With r2SCAN, we obtain for a dilute Si impurity in C₂MoY [Pnma, #62] (remark: it replaces C) an enthalpy of solution at saturation of 2.35 eV and a volume change of the host lattice of 12.1 Å³ per solute atom.

With r2SCAN+U+rVV10, we obtain for Br₆MnTc [P3̄1m, #162] a magnetic moment of 0.00 μ_B/atom.

Calculations on GaGe₃Nb₁₂ (331) [Fm3̄, #202] with r2SCAN yield a surface energy σ of 2.14 J/m^2.

With r2SCAN+rVV10, we obtain for C₇H₁₄Cl₂N₆OS₂ [P1̄, #2] a density-of-states mass of conduction electrons of 10 m_e, an effective density of states at the conduction band edge at 300 K of 7.9e+20 cm⁻³, a CB1–CB2 separation of 0.04 eV, a hole effective mass of 2.6 m_e, a density-of-states mass md* for holes of 4.9 m_e and an effective DOS Nv (T = 300 K) of 2.7e+20 cm⁻³.

Calculations on Np-237 Moessbauer spectrometry of CaCrNpO₆ [P3̄1c, #163] with r2SCAN yield a δ(Np) relative to NpAl₂ of -79 mm/s.

With r2SCAN, we obtain for Eu₃O₇Ru [Cmcm, #63] a principal EFG component Vzz at the Ru site of 6.38 ×10²¹ V/m², a Ru-site field-gradient asymmetry parameter of 0.01, a size of the Ru NMR quadrupolar coupling CQ of 70.9 MHz and a highest-frequency Ru NQR line of 21.3 MHz.

With r2SCAN+rVV10, we obtain for Ni₃Sn₄(100)/GaP(110) (remark: this method failed a lab check: work of separation) a work of separation (WoS) of 2.08 J/m^2.

Calculations on Ba₄LiO₁₂Sb₃ [Im3̄m, #229] with r2SCAN yield an energy above hull (E_hull) of 0.0 meV atom⁻¹, an E_coh per atom of 4.95 eV/atom, a D_calc of 6.61 g/cc and a formation enthalpy with spin-orbit coupling of -2.376 eV/atom.

With r2SCAN+D3(BJ), we obtain for ClInO₃Sr₂ [P4/nmm, #129] (in the Ba₂InO₃Cl lattice) a frequency of the lowest Γ-point optical mode (negative values denote imaginary frequencies) of -74.43 cm⁻¹, an ε∞ (isotropic average) of 3.438, a static refractive index n(0) averaged over directions of 1.854 and a ne − no of -0.047.

Calculations on Cl₆CuKV [C2, #5] with HSE06 yield a max abs(m) in V atomic spheres of 1.72 Bohr magnetons and a max abs(m) in Cu atomic spheres of 0.67 Bohr magnetons.

With r2SCAN, we obtain for AlBaGa₃ [I4mm, #107] a ρλ product along [001] of 32.46 10⁻¹⁶ Ω m².

With r2SCAN, we obtain for Ga₂Mg₃Zn₉ [Immm, #71] a perceptual lightness L* of 91, an a* (CIELAB colour) of -1, a CIE b* of 0.00 and a metric chroma C*ab of 1.

Calculations on americium sesquioxide (Am₂O₃) [P3̄m1, #164] with r2SCAN yield a distance between the nearest americium and oxygen atoms of 2.30 Å.

Calculations on 1L-ZrNCl on an In(101) electrode with r2SCAN+rVV10 yield an unrelaxed W_sep of 0.317 J/m^2, an interlayer spacing at the contact of 3.358 Å, a work function Φ of the contact of 3.899 eV and a ΔE_vac on adding the sheet of 0.820 eV.

Calculations on InGaF4 [C2/c] with r2SCAN yield a formation energy of -2.56 eV/atom.

Calculations on CdCsLaTe₃ [Cmcm, #63] with r2SCAN+rVV10 and r2SCAN yield a centre of the most intense infrared absorption band of 106 cm⁻¹, a maximum IR mode intensity of 275 km/mol, a summed IR intensity ΣI_IR of 776 km/mol and a highest polar LO phonon frequency of 167 cm⁻¹.

Calculations on CLa₆S₂Se₃ [C2/m, #12] with r2SCAN+rVV10 yield a reflectance (λ = 450 nm) of 17 %, a reflectance (λ = 550 nm) of 13 %, a reflectance (λ = 633 nm) of 18 % and a reflectance (λ = 650 nm) of 19 %.

With r2SCAN, we obtain for B₂Ba₂CuO₆ [C2/m, #12] a C11 of 70.4 GPa, a C12 of 56.3 GPa, a C13 of 41.8 GPa, a C22 of 278 GPa, a C23 of 63.9 GPa and a C33 of 131 GPa.

Calculations on barium magnesium carbonate (BaMg(CO₃)₂) [R3̄c, #167] with r2SCAN yield a highest polar LO phonon frequency of 1575 cm⁻¹.

Calculations on Cu₂Sn₂Y [C2/m, #12] with r2SCAN yield a C_abs/V of a small sphere in water (400–700 nm) of 14 μm²/μm³ and a C_abs/V of a small sphere in water (700–1350 nm) of 5.2 μm²/μm³.

Calculations on Na4MgIn3 [P-4m2] with r2SCAN yield a N(EF) of 0.26 per eV per atom.

With r2SCAN + spin-orbit coupling, we obtain for p-type carriers in aluminum monoselenide (AlSe) [P6₃/mmc, #194] a largest ratio of power factor to scattering time at 300 K of 9.2 ×10¹⁰ W/(m K² s).

Calculations on Cu on Hg's site in CuHgSeBr [Pmma] (site 2f at 0.25 0.5 0.72, in equilibrium with the phases into which the crystal would decompose) with r2SCAN+rVV10 with HSE06 band edges yield a defect formation energy at the valence band maximum (q = +1) of 1.24 eV, a defect formation energy at the valence band maximum (q = 0) of 0.29 eV, a defect formation energy at the valence band maximum (q = -1) of 1.19 eV, a defect formation energy at the valence band maximum (q = -2) of 3.31 eV and a defect formation energy at the valence band maximum (q = -3) of 4.83 eV.

Calculations on AlCoLa₂O₆ [R3̄, #148] (evaluated at temperature T = 300 K) with r2SCAN+U yield a phonon thermal conductivity (κph) of 5.6 W/(m·K), a lattice thermal conductivity without isotope scattering of 5.6 W/(m·K), a lattice thermal conductivity at a grain size of 100 nm of 4.8 W/(m·K), a lattice thermal diffusivity αL of 1.9 mm²/s, a volumetric specific heat at constant volume of 2.91 MJ/(m³ K) and a heat-capacity-weighted anharmonic linewidth-to-frequency ratio in percent of 2.2.

Calculations on Al₂BFe₆ [Fm3̄m, #225] with r2SCAN yield a mean atomic volume of 11.7 Å³ per atom.

With r2SCAN, we obtain for LaMg₁₀Sr [Pmmm, #47] a perceptual lightness L* of 86, an a* (CIELAB colour) of 1, a CIE b* of -2 and a metric chroma C*ab of 3.

Calculations on Cu₃Sr₄Zn [Pmm2, #25] with r2SCAN yield a C11 of 44.5 GPa, a C12 of 20.7 GPa, a C13 of 23.0 GPa, a C22 of 55.6 GPa, a C23 of 20.6 GPa and a C33 of 26.1 GPa.

With r2SCAN + spin-orbit coupling, we obtain for electrons in 3R-Ta2CS2 [R-3m] (remark: The undoped crystal's own electrons and holes change the coefficient by 10 μV/K or more up to 10²¹ per cm³ at 300 K, up to 10²¹ at 600 K and up to 10²¹ at 900 K, and the second set's often at heavier doping and lower temperature too. Those values hang on the overlap, and on giving electrons and holes the same relaxation time. r2SCAN can close a real gap) a Seebeck coefficient (1e+18 cm⁻³ doping, 900 K) of -22 uV/K, a Seebeck coefficient (1e+19 cm⁻³ doping, 900 K) of -22 uV/K, a Seebeck coefficient (1e+20 cm⁻³ doping, 900 K) of -22 uV/K and a Seebeck coefficient (1e+21 cm⁻³ doping, 900 K) of -19 uV/K.

Calculations on KNaTiF6 [P312] with r2SCAN shifted to the HSE06 gap yield a direct-transition absorption onset at α = 1 × 10⁴ cm⁻¹ of 7.35 eV, a theoretical absorption onset relative to the band gap of 0.03 eV, a direct-transition absorption onset at α = 10 × 10⁴ cm⁻¹ of 7.64 eV, an optical absorption coefficient for vertical transitions at a wavelength of 589 nm of 0.00 per μm and an ideal solar cell efficiency η (thickness L = 0.5 μm, direct absorption) of 0.0 %.

Calculations on PScTe [Pmmn, #59] with r2SCAN+rVV10 yield a minimum P–P interatomic distance of 2.57 Å, a distance between the nearest scandium and phosphorus atoms of 2.72 Å and a distance between the nearest scandium and tellurium atoms of 2.95 Å.

With r2SCAN, we obtain for Hf3TaMn3Fe5 [P3m1] an occupation n_3d per Fe atom of 6.7 and a band center ε_3d − EF of occupied Fe states of -2.41 eV.

Calculations on F₇H₂Hg₂ [P1̄, #2] with r2SCAN+rVV10 yield a mean atomic volume of 11.5 Å³ per atom.